DFT results

GGA-PBEsol gives Ca2LiPt4Ge3 (P-4m2) a lowest optical phonon frequency at Γ (imaginary shown as negative) of 45.66 cm^-1.
r2SCAN+U gives Ru-1212 (Sr₂GdCu₂RuO₈) (#127) a Ru 4d orbital occupancy per atom of 5.6, a DOS-weighted average of E − E_F over occupied Ru 4d states of -4.54 eV, an O 2p orbital occupancy per atom of 5.1 and a DOS-weighted average of E − E_F over occupied O 2p states of -2.95 eV.
r2SCAN+rVV10 predicts that As1 Br1 Hg1 S2 (#11) has a Hg 5d orbital occupancy per atom of 9.9, an occupied Hg 5d band centre relative to the VBM of -6.55 eV, an As 4s orbital occupancy per atom of 1.8, an occupied As 4s band centre relative to the VBM of -10.12 eV, an As 4p orbital occupancy per atom of 2.7 and a S 3p orbital occupancy per atom of 4.5.
r2SCAN+rVV10 gives RbGd2CuTe4 (Cmcm) a largest local moment of 7.01 Bohr magnetons, a μ_0M of 0.00 T and an energy by which FM order is favored over the best competing order of -5 meV per magnetic atom.
r2SCAN meta-GGA gives Ba1 Cr2 O8 Pb1 (#12) an EFG tensor eigenvalue V_zz for Ba of -19.7 ×10²¹ V/m², an EFG asymmetry parameter η at the Ba site of 0.16, a magnitude of the Ba quadrupole coupling constant of 113 MHz, a highest pure quadrupole resonance frequency of barium of 56.5 MHz, an EFG tensor eigenvalue V_zz for Pb of -19.6 ×10²¹ V/m² and an EFG asymmetry parameter η at the Pb site of 0.04.
r2SCAN meta-GGA predicts that Ir6 Mn1 W5 (#71) has a partial DOS of W 5d states at E_F per eV and W atom of 0.48, a partial DOS of Mn 3d states at E_F per eV and Mn atom of 0.49 and a partial DOS of Ir 5d states at E_F per eV and Ir atom of 0.28.
r2SCAN meta-GGA predicts that Ac1 H1 Mg1 Tl1 (#129) has a density of states at the Fermi energy including spin-orbit interaction of 0.39 per eV per atom.
r2SCAN+rVV10 gives C12H8BrCuN2 (P-1) a K/μ of 1.98, a longitudinal elastic wave velocity (v_l) of 2.91 km s⁻¹, a shear wave velocity of 1.60 km s⁻¹, a mean acoustic wave velocity of 1.78 km s⁻¹, a T_Debye of 235 K and a κ_ph,min of 0.67 W/m-K.
GGA-PBEsol predicts that Hf1 O4 Sr2 (#55) has a low-frequency dielectric constant of 22.8.
r2SCAN+rVV10 predicts that Ba3 Bi6 Ca1 Se13 (#11) has an atomic volume of 29.7 Å³/atom.
HSE06 hybrid DFT predicts that Mn2 N1 (#194) has a lowest optical phonon frequency at Γ (imaginary shown as negative) of 168.6 cm^-1.
r2SCAN+rVV10 predicts that La2Se3 (Pnma) (at 600 K) has a cubic anharmonicity of the forces at classical thermal amplitudes as a percentage of the harmonic term of 23, a 100 × τ_4ph⁻¹/τ_total⁻¹ for heat-carrying modes of 12 and a coherence contribution to lattice thermal conductivity in percent of 20.
r2SCAN with HSE06's shift predicts that melt-quenched amorphous Zn₁₄.₆Sn₁₁.₂Zr₁₀.₈Ga₁.₉O₆₁.₅ (remark: a learned potential made the glass) has a real part of the refractive index at 633 nm of 2.075.
r2SCAN meta-GGA predicts that Cu2 Pd1 Sc4 Zn1 (#166) has an unscreened plasma frequency of 4.52 eV, a square root of the mean-square Fermi velocity of 4.84 ×10⁵ m/s, a bulk resistivity × electron mean free path of 12.0 ×10⁻¹⁶ Ω m², a minimum plasma frequency of 4.18 eV, a maximum Drude plasma frequency of 4.68 eV and a best-axis ρλ of 11.3 ×10⁻¹⁶ Ω m².
r2SCAN+rVV10 shifted to the HSE06 gap gives Cr1 Cs1 P2 S6 Te1 (#5) a calculated optical absorption onset relative to E_g of 0.30 eV, an E_onset (direct absorption, α = 10/μm) of 3.22 eV, a direct optical absorption coefficient α at λ = 589 nm of 0.00 per μm and an ideal solar cell efficiency for a 0.5 μm thick absorber with direct absorption only of 4.9 %.
GGA-PBEsol gives Sn substituting for Sc (site 2 of 2) in cubic Sc2O3 (Ia-3) (1 in 16) a total magnetic moment per cell of 1 Bohr magnetons and a largest local magnetic moment (spin contribution) of 0.203 Bohr magnetons.
r2SCAN meta-GGA predicts that Ag1 Ca1 La1 S3 (#62) has an energy above the ground-state hull of 92 meV per atom, a cohesion energy of 4.79 eV atom⁻¹ and a density ρ of 4.59 g/cm^3.
r2SCAN meta-GGA gives Pt1 Sn2 Y6 (#189) an E_form of -0.81 eV atom⁻¹.
r2SCAN+rVV10 gives P4/mmm NbRu(111) on a Cmc2₁ molybdenum diphosphide (111) substrate an ideal work of separation of 4.10 J/m², a minimum distance across the interface d_min of 2.30 Å and a CPD of -0.386 eV.
HSE06 hybrid DFT predicts that alpha-Na₂Si₂O₅ has a calculated lowest direct bandgap of 6.45 eV.
r2SCAN meta-GGA gives Ag5 F8 (#12) an atomic volume of 15.4 Å³/atom.
r2SCAN+U gives B6 Ba2 Mn1 O12 (#148) a Curie–Weiss temperature of -0.64 K.
r2SCAN meta-GGA gives Ga5 Rh6 Zn1 (#65) an EFG tensor eigenvalue V_zz for Zn of 0.09 ×10²¹ V/m², an EFG asymmetry parameter η at the Zn site of 0.54, a magnitude of the Zn quadrupole coupling constant of 0.261 MHz and a highest pure quadrupole resonance frequency of zinc of 0.075 MHz.
r2SCAN meta-GGA gives Al1 Ga1 Mg1 O4 (#91) (T = 600 K) a phonon frequency below which 50% of the heat is carried of 88 cm^-1 and a phonon frequency below which 90% of the heat is carried of 157 cm^-1.